Simulation summary

According to a dielectric-dependent hybrid + SOC, SrSnO3/SrSn0.75Hf0.25O3 grown on LaScO3(001) has a valence band offset ΔEv (positive if lower in SrSn0.75Hf0.25O3) of -0.0196 eV, a computed energy gap of SrSnO3 of 4.25 eV and a computed energy gap of SrSn0.75Hf0.25O3 of 5.29 eV.
According to AK13, tetragonal NaCaP (P4/nmm, tetragonal) has an electron effective mass of 1.25 m0.
According to r²SCAN, monoclinic dicalcium aluminosilicate (P21, monoclinic) has an elastic stiffness constant C11 of 176 GPa, an elastic stiffness constant C12 of 57.2 GPa, an elastic stiffness constant C13 of 57.0 GPa, an elastic stiffness constant C22 of 208 GPa, an elastic stiffness constant C23 of 84.9 GPa and an elastic stiffness constant C33 of 204 GPa.
At the r²SCAN level, monoclinic Sr6AlIr2O12 (C2/m, monoclinic) (at 600 K) shows an ω at 50% κph accumulation of 60 cm⁻¹ and an ω at 90% κph accumulation of 186 cm⁻¹.
At the r²SCAN level, tetragonal ScTi3Sb2 (I4mm, tetragonal) shows an elastic stiffness constant C11 of 126 GPa, an elastic stiffness constant C12 of 64.5 GPa, an elastic stiffness constant C13 of 67.4 GPa, an elastic stiffness constant C33 of 188 GPa, an elastic stiffness constant C44 of 40.4 GPa and an elastic stiffness constant C66 of 101 GPa.
At the G₀W₀@r²SCAN level, Ba3Sn2 (I4/mmm) shows a G0W0 quasiparticle lifetime of electrons 2 eV above the Fermi level of 4.2 fs, an electron λ_inel (2 eV, G₀W₀) of 1.4 nm, an electron λ_inel (5 eV, G₀W₀) of 0.6 nm, a hot-hole lifetime at 2 eV (G0W0) of 2.2 fs and a hole λ_inel (2 eV, G₀W₀) of 0.8 nm.
According to r²SCAN, Ag2GaBSe4 (I-4) has an ab-plane hole mass of 0.75 m0 and a c-axis hole effective mass of 1.4 m0.
At the r²SCAN level, CaGa2S4 (Cccm) shows an energy above the convex hull of 18 meV/atom, a cohesive energy of 4.10 eV atom⁻¹ and a D_calc of 3.29 g/cm^3.